Calculated properties

When K5Na2Mg7H8F13 (P-4m2, #115) (carriers: holes) is calculated with DFT-HSE06 (remark: or more), the largest principal hole effective mass (HSE06) is 50 m_e.